[r²SCAN] monoclinic PtCoLa₄ [#15]: ρλ figure of merit along the worst transport axis = 42.0 ×10⁻¹⁶ Ω m²
[r²SCAN] monoclinic Zn₃Mn₄Y₂C₃ [#15]: ρλ figure of merit along the worst transport axis = 60.8 ×10⁻¹⁶ Ω m²
[r²SCAN] Co2AsP [Pmn21]: ρλ figure of merit along the worst transport axis = 25.6 ×10⁻¹⁶ Ω m², transport spin polarization Pt = 23 %
[r²SCAN] Ba3In2Ge2 [Immm]: ρλ figure of merit along the worst transport axis = 509 ×10⁻¹⁶ Ω m²
[r²SCAN] orthorhombic Sn₄RhSr [#63]: ρλ figure of merit along the worst transport axis = 25.9 ×10⁻¹⁶ Ω m²
[r²SCAN] hexagonal Sn₃Ir₂Ti₃ [#189]: ρλ figure of merit along the worst transport axis = 21.8 ×10⁻¹⁶ Ω m², transport spin polarization Pt = 1 %
[r²SCAN+U+rVV10] Ag2PbMnBr8 [P2/m]: ρλ figure of merit along the worst transport axis = 213 ×10⁻¹⁶ Ω m², transport spin polarization Pt = 36 %
[r²SCAN] Sc4Ni2RuGa [R-3m]: ρλ figure of merit along the worst transport axis = 15.9 ×10⁻¹⁶ Ω m², transport spin polarization Pt = -11 %
[r²SCAN] hexagonal Sn₂PtRhMg₄ [#187]: ρλ figure of merit along the worst transport axis = 205 ×10⁻¹⁶ Ω m²
[r²SCAN] Sr2LaIrO6 [R-3]: ρλ figure of merit along the worst transport axis = 186 ×10⁻¹⁶ Ω m², transport spin polarization Pt = -100 %
[r²SCAN] Y4HfCo5 [P4/mmm]: ρλ figure of merit along the worst transport axis = 57.2 ×10⁻¹⁶ Ω m²
[r²SCAN] rhombohedral Pt₇Ca₂ [#166]: ρλ figure of merit along the worst transport axis = 26.9 ×10⁻¹⁶ Ω m²
[r²SCAN] tetragonal Ir₉FeTa₂ [#123]: ρλ figure of merit along the worst transport axis = 24.6 ×10⁻¹⁶ Ω m²
[r²SCAN] monoclinic Cu₇Ca₃Si₄ [#12]: ρλ figure of merit along the worst transport axis = 39.0 ×10⁻¹⁶ Ω m²
[r²SCAN] orthorhombic RhTh₂B₁₀ [#55]: ρλ figure of merit along the worst transport axis = 34.3 ×10⁻¹⁶ Ω m²
[r²SCAN] orthorhombic Ga₈In₃ [#71]: ρλ figure of merit along the worst transport axis = 16.4 ×10⁻¹⁶ Ω m²